MoRu6 [C2/m] by PBEsol+DMFT => electronic heat capacity coefficient 21.833 mJ/(mol K²)
NbWCo10 [P312], at 1.5 GPa by PBEsol+DMFT => electronic heat capacity coefficient 86.62 mJ/(mol K²)
RhYPO [P4/nmm, #129] by PBEsol+DMFT => electronic heat capacity coefficient 6.812 mJ/(mol K²)
GaFe6Ge [Amm2, #38] by PBEsol+DMFT => electronic heat capacity coefficient 213.44 mJ/(mol K²)
WMoZrN3 [Imm2, #44], same cell size and shape as ZrMoCrN3 by PBEsol+DMFT => electronic heat capacity coefficient 7.644 mJ/(mol K²)
AlRu4Ti3(100) slab [I4/mmm, #139], d_slab = 6.4 Å by PBEsol+DMFT => electronic heat capacity coefficient 17.240 mJ/(mol K²)
Ni4Pt3Co [Imm2, #44], (100) plane strained biaxially by -1% by PBEsol+DMFT => electronic heat capacity coefficient 106.80 mJ/(mol K²)
VTe2 [R3m], at 0.5 GPa by PBEsol+DMFT => electronic heat capacity coefficient 19.200 mJ/(mol K²)
AgCo2 [P-3m1, #164] by PBEsol+DMFT => electronic heat capacity coefficient 47.79 mJ/(mol K²)
MoPt5 [P-62m] by PBEsol+DMFT => electronic heat capacity coefficient 18.126 mJ/(mol K²)
PtPd2 [Cmcm] by PBEsol+DMFT => electronic heat capacity coefficient 14.568 mJ/(mol K²)
Cu2Pt2IrCo [Cm, #8], (2,2) superlattice by PBEsol+DMFT => electronic heat capacity coefficient 57.336 mJ/(mol K²)
Ni3PdCo [Imm2, #44], under uniaxial strain of +2.4% in the [001] direction by PBEsol+DMFT => electronic heat capacity coefficient 136.60 mJ/(mol K²)
WMo3O6 [R3, #146] by PBEsol+DMFT => electronic heat capacity coefficient 1.97 mJ/(mol K²)
Al4Pt2W2Nb [C222, #21], under 8 GPa pressure by PBEsol+DMFT => electronic heat capacity coefficient 13.302 mJ/(mol K²)
HgZn2Co3Zr3 [Amm2, #38], Pm chemical order, 50% hetero-pairs by PBEsol+DMFT => electronic heat capacity coefficient 25.209 mJ/(mol K²)
CoLaGe3(100) slab [I4mm, #107], d_slab = 4.3 Å by PBEsol+DMFT => electronic heat capacity coefficient 19.340 mJ/(mol K²)
Cu2RhI6 [R-3] by PBEsol+DMFT => electronic heat capacity coefficient 38.115 mJ/(mol K²)
In2Pd2ScLa [P-3m1, #164] by PBEsol+DMFT => electronic heat capacity coefficient 10.218 mJ/(mol K²)
RhCoCs2S4 [Imm2, #44] by PBEsol+DMFT => electronic heat capacity coefficient 40.856 mJ/(mol K²)
InPd2BaGe(100) slab [P4/nmm, #129], d_slab = 6.7 Å by PBEsol+DMFT => electronic heat capacity coefficient 6.180 mJ/(mol K²)
VBa2S2Se2 [I4/mmm, #139] by PBEsol+DMFT => electronic heat capacity coefficient 25.550 mJ/(mol K²)
RhRu3La2Si2P2 [C2, #5] by PBEsol+DMFT => electronic heat capacity coefficient 7.92 mJ/(mol K²)
CaNiN [P4/mmm], -0.8% uniaxial strain along [001] by PBEsol+DMFT => electronic heat capacity coefficient 4.827 mJ/(mol K²)